Ba1 Sc2 Te4 (space group Pnma) was studied in r2SCAN+rVV10, where its cell volume per atom equals 31.9 Å³/atom.
K6AgO2Cl (space group P4/mmm) was studied in PBEsol, harmonic, where its PBEsol frequency of the lowest zone-center optical mode (imaginary given as negative) equals -10 cm⁻¹, its PBEsol maximum zone-center phonon frequency without the nonanalytic term equals 311 cm⁻¹, its PBEsol frequency of the softest cell-doubling mode (negative values denote imaginary modes) equals -40 cm⁻¹, its GGA-PBEsol frequency of the leading phonon instability (negative, 0 if absent) equals -40 cm⁻¹ and its maximum phonon frequency (PBEsol) equals 315 cm⁻¹.
Within DFT (PBEsol), Al2 As1 P1 (space group R3m) (-1.5% axial strain in the [0001] direction) is found to have a static k value of 11.0.
Os1 Sc5 Sn3 (space group P63/mcm) was studied in DFT (r2SCAN), where its total magnetic moment per atom equals 0.00 μ_B/atom.
Cs2 Po1 (space group P4/nmm) was studied in r2SCAN+rVV10, where its density equals 4.79 g cm⁻³, its formation energy ΔEcp relative to the most competing phases equals 39 meV/atom and its cohesion energy equals 2.43 eV per atom.
Within DFT (PBEsol), Pb1 Rh3 Tl2 (space group P6/mmm) is found to have a density of 12.57 g cm⁻³ and a N(EF) of 0.51 per eV per atom.
Within revPBE, NaCl-type ZrB (space group Fm-3m) (lattice parameters set to ZrC values) is found to have a calculated electronic band gap of 0.00 eV. When unstrained ZrB (cubic, Fm-3m) is measured, the band gap is 0 eV (a metal, no gap).
Ca1 Mg1 Na1 Pt2 (space group Imm2) was studied in DFT (r2SCAN), where its density equals 7.50 g cm⁻³, its formation energy ΔEcp relative to the most competing phases equals 75 meV/atom, its cohesion energy equals 3.93 eV per atom and its N(EF) equals 0.30 per eV per atom.
Within r2SCAN+rVV10, alpha-TiBr3 is found to have a largest local moment of 0.81 μB and a net magnetization of 0.00 T.
Within DFT (r2SCAN), Br4 Na1 Sc1 (space group P2/c) is found to have a total magnetic moment per atom of 0.00 μ_B/atom.
Within r2SCAN+rVV10, Bi1 La1 Ni1 (space group F-43m) is found to have a density of 9.09 g cm⁻³ and a cohesion energy of 4.66 eV per atom.
Al2 S4 Zn1 (space group I-42m) was studied in DFT (r2SCAN), where its density equals 2.84 g cm⁻³, its formation energy ΔEcp relative to the most competing phases equals 15 meV/atom and its cohesion energy equals 4.11 eV per atom. In the lab, Al2 S4 Zn1 (wurtzite, P63mc) shows a density of 2.65 g/cm³ (direct experimental density, not x-ray).
Within VASP (PBE+U), Ca in Al15Ga21N36 is found to have an Et − Ev of 0.9556 eV, an activation energy for hole capture of 0.104 eV, a log10(cp) of -6.41 cm³/s and a temperature position of the DLTS peak of 426 K.
Be3 Pt1 Sc3 Si2 (space group P-62m) was studied in DFT (r2SCAN), where its room-temperature resistivity equals 32.0 μΩ·cm.
L21 Ru2TiGe was studied in DFT (r2SCAN), where its cell volume per atom equals 13.8 Å³/atom.
Within DFT (r2SCAN), K1 O2 Sc1 (space group R-3m) is found to have a r2SCAN-BTE phonon thermal conductivity at 300 K, maximised over all directions of 11.31 W/m-K, a r2SCAN BTE mean free path Λ50 at 50% thermal conductivity accumulation at 300 K of 15.8 nm and a lattice contribution to the thermal conductivity at 300 K (directional average, single isotope per element, r2SCAN + BTE) of 10.01 W/m-K.